{"formula": "Sr2TiRh4As3", "sg": "P-4m2", "xc": "r2SCAN meta-GGA", "Sr 4d partial density of states at the Fermi level per eV per Sr atom": 0.32, "Ti 3d partial density of states at the Fermi level per eV per Ti atom": 1.32, "Rh 4d partial density of states at the Fermi level per eV per Rh atom": 0.43, "As 4s partial density of states at the Fermi level per eV per As atom": 0.030, "As 4p partial density of states at the Fermi level per eV per As atom": 0.33}
{"formula": "R-3 MgPdF6(01-12) on Ibam SiS2(100)", "xc": "r²SCAN+rVV10 with HSE06 band edges", "valence band offset Ev(MgPdF6) − Ev(SiS2) [eV]": -3.10, "conduction band offset Ec(MgPdF6) − Ec(SiS2) [eV]": -2.74}
{"formula": "Sc2HfSe4", "sg": "Cmmm", "xc": "r2SCAN meta-GGA", "density [g/cc]": 6.17, "E_hull (compound itself excluded from the hull) [meV/atom]": 21, "cohesive energy Ec [eV per atom]": 5.28, "Fermi-level density of states [per eV per atom]": 0.47}
{"formula": "Li2HgSiSe4", "sg": "I-42m", "xc": "r2SCAN meta-GGA", "density [g/cc]": 4.829, "mean nearest-neighbour (NN) spacing [Å]": 2.394, "cell parameter a [Å]": 5.771, "length of lattice vector c [Å]": 11.53, "average distance from the Li site to its 4 nearest neighbors [Å]": 2.522}
{"formula": "rock-salt rubidium fluoride", "experiment": "density = 3.843 g/cm³ (rock salt, 300 K, X-ray density), cohesive energy = 717 kJ/mol (heats of formation)", "xc": "r2SCAN meta-GGA", "density [g/cc]": 3.88, "E_hull (compound itself excluded from the hull) [meV/atom]": -527, "cohesive energy Ec [eV per atom]": 3.68}
{"formula": "trigonal indium(I) selenide", "sg": "P-3m1, trigonal", "case": "-0.5% biaxial strain in the (11-20) plane", "xc": "r²SCAN+rVV10", "average DOS within approximately ±0.2 eV of the Fermi level [states/eV per atom]": 0.291, "average Fermi velocity [10⁵ m/s]": 8.544}
{"formula": "La2Al17", "sg": "R-3m", "xc": "r2SCAN meta-GGA", "bulk elastic modulus [GPa]": 81}
{"formula": "tetragonal MnFe2Ru", "sg": "I4/mmm, tetragonal", "xc": "r²SCAN + SOC", "magnetocrystalline anisotropy K [MJ/m³]": 2.61, "magneto-crystalline anisotropy energy E_MCA [meV per magnetic atom]": 0.28, "μ₀H_K [T]": 12, "magnetic hardness parameter κ": 3.18, "BH_max limit [kJ/m³]": 64, "magnetization due to electron spin [T]": 0.57}
{"formula": "tetragonal SrGaAlSe4", "sg": "P4/nbm, tetragonal", "case": "n-type carriers", "xc": "r²SCAN + SOC", "S at carrier concentration 1e+18 cm⁻³ and T = 600 K [uV/K]": -453, "S at carrier concentration 1e+19 cm⁻³ and T = 600 K [uV/K]": -260, "S at carrier concentration 1e+20 cm⁻³ and T = 600 K [uV/K]": -107}
{"formula": "YCu2Al", "sg": "Fm-3m", "xc": "r2SCAN meta-GGA", "elastic shear modulus [GPa]": 29, "Young's modulus [GPa]": 78}
{"formula": "trigonal PbInNpCl6", "sg": "P-31c, trigonal", "xc": "r²SCAN+U", "energy above hull (E_hull) [meV/atom]": 62, "density [g/cc]": 4.10}
{"formula": "Pr2NiO4", "sg": "P42/ncm", "xc": "r²SCAN+U", "dNN(Ni–O) [Å]": 1.95, "dNN(Pr–O) [Å]": 2.33}